| Formula | Space group | Functional | Result |
|---|---|---|---|
| As5 Ge2 Pt1 Sc1 | C2/m | r2SCAN+rVV10 | unit cell volume 3069 Å³; number of formula units Z 16; volume per atom 21.31 Å³ |
| cesium nickel oxide (Cs<sub>3</sub>NiO<sub>3</sub>) | Amm2 | DFT (r2SCAN) | unit cell volume 348.0 Å³; number of atoms in the cell 14 |
| CmMnSbO | P4/nmm | DFT (r2SCAN) | conventional cell volume (8 atoms) 162.7 Å³ |
| N1 Nb1 O2 Sr1 | Ima2 | DFT-PBEsol | conventional cell volume 263.4 Å³; number of formula units Z 4 |
| cubic PbZrO3 | Pm-3m | LAK | unit-cell volume (5 atoms) 73.71 Å³; volume per atom 14.74 Å³ |
| In5AlSb6 | P3m1 | hybrid DFT (HSE06) | unit-cell volume (Z = 1) 408.8 Å³ |
| α-Ga2O3 | R-3c | GFN1-xTB (tight binding) | cell volume V (hexagonal axes) 312.7 Å³; number of formula units Z 6; volume per atom 10.42 Å³ |
| nickel gallium germanide (Ni<sub>2</sub>GaGe<sub>3</sub>) | P-4m2 | DFT (r2SCAN) | unit cell volume (6 atoms) 90.12 Å³; volume per atom 15.02 Å³ |